{"formula": "Ge2Sn3", "sg": "R3m", "xc": "HSEsol", "unit cell volume (hexagonal axes) [Å³]": 874.5, "number of atoms in the cell": 30}
{"formula": "As2PbSn", "sg": "P-6m2", "xc": "LDA", "unit cell volume (4 atoms) [Å³]": 115.6, "volume per atom [Å³]": 28.89}